Calculated properties

## CuBOSe (space group Cc), at 6 GPa
PET-MAD-S 1.6 (machine-learned potential) results
mean atomic volume: 12 Å³/atom

## FeRhIr6 (space group #123)
DFT (r2SCAN) results
mean atomic volume: 14 Å³/atom

## Ca2Zr3O8 (space group #12)
DFT (r2SCAN) results
mean atomic volume: 14 Å³/atom

## ordered Ba0.5Sr0.5 (space group #227)
DFT (r2SCAN) results
mean atomic volume: 60 Å³/atom

## La3Pt4As4 (space group Immm)
DFT (r2SCAN) results
mean atomic volume: 21 Å³/atom

## Ba4LaTiNb3O15 (space group #156)
DFT (r2SCAN) results
mean atomic volume: 14 Å³/atom

## La2Cu0.25Pd0.75O4 (space group I4/mmm), random alloy
DFT (r2SCAN) results
mean atomic volume: 15 Å³/atom

## La2Ag4Al3Si (space group #115)
DFT (r2SCAN) results
mean atomic volume: 21 Å³/atom

## UBi2O6 (space group #164), biaxially strained by +0.5% in the (0001) plane
DFT (r2SCAN) results
mean atomic volume: 14 Å³/atom

## Sr3Pt7Zn2 (space group #166)
DFT (r2SCAN) results
mean atomic volume: 19 Å³/atom

## Ti2V4As3N3 (space group #15)
DFT (r2SCAN) results
mean atomic volume: 12 Å³/atom

## NiPt9Ga2 (space group P4/mmm)
DFT (r2SCAN) results
mean atomic volume: 15 Å³/atom